Simulation summary

r2SCAN+U predicts that monoclinic Cu₃O₂F₂ (P2₁/c, no. 14) has a Curie–Weiss θ of 6.3 K.

DFT (r2SCAN) predicts that tetragonal Zn₄CuHf₅ (P4/mmm, no. 123) has a Cu-site V_zz of -1.23 ×10²¹ V/m², a η_Q(Cu) of 0.00, a magnitude of e²qQ/h at the Cu site of 6.56 MHz and a highest pure quadrupole resonance frequency of copper of 3.28 MHz.